First-principles data

When Cs3Na2UCl9 (P-3m1) is calculated with r2SCAN+U shifted to the HSE06 gap, the refractive index at long wavelengths is 1.64, the electronic permittivity is 2.69, the refractive index at 589 nm is 1.67, the birefringence at long wavelengths is 0.010, the birefringence at 589 nm is 0.012 and the Abbe number is 38.
When SrZnMnF6 (P312) is calculated with r2SCAN+U shifted to the HSE06 gap, the refractive index at long wavelengths is 1.46, the electronic permittivity is 2.12, the refractive index at 589 nm is 1.46, the birefringence at long wavelengths is 0.010, the birefringence at 589 nm is 0.011 and the Abbe number is 84.
We ran r2SCAN shifted to the HSE06 gap on K3Ca2RhO6 (C2/m, no. 12) and found that its refractive index at long wavelengths is 2.27, its electronic permittivity is 5.14, its birefringence at long wavelengths is 0.403, its birefringence at 589 nm is 2.283 and its onset of direct absorption at 1 per μm is 1.72 eV.
We ran r2SCAN shifted to the HSE06 gap on Na2GaAlS4 (I-4) and found that its refractive index at long wavelengths is 2.04, its electronic permittivity is 4.17, its refractive index at 589 nm is 2.11, its birefringence at long wavelengths is 0.038, its birefringence at 589 nm is 0.037 and its Abbe number is 21.